DFT results

With DFT-PBEsol, we obtain for ScYO3 [R-3] a unit-cell volume (hexagonal axes, Z = 6) of 385.6 Å³ and a volume per atom of 12.85 Å³.

Calculations on MgCrO4 [Cmcm] with r2SCAN+rVV10 yield a unit-cell volume of 284.2 Å³ and a number of atoms in the cell of 24.

Calculations on Rb2BeTe2 [Ibam] with r2SCAN+rVV10 yield a unit-cell volume (20 atoms) of 708.0 Å³.

Calculations on TiSe [P-6m2] with DFT-r2SCAN yield a unit-cell volume (2 atoms) of 34.20 Å³ and a volume per atom of 17.10 Å³.

Calculations on InS [P63/mmc] with PET-MAD-S 1.6+D3(BJ) (machine-learned potential) yield a unit-cell volume (8 atoms) of 210.8 Å³.

Calculations on monoclinic ZnAs2 with SCAN yield a unit-cell volume (Z = 8) of 556.6 Å³ and a volume per atom of 23.19 Å³.

With DFT-PBEsol, we obtain for PdPb3P4 [I-42m] a unit-cell volume of 418.5 Å³ and a number of atoms in the cell of 16.

With r2SCAN-L, we obtain for InAl4As2Sb3 [Cm] a unit-cell volume of 550.4 Å³, a number of atoms in the cell of 20 and a volume per atom of 27.52 Å³.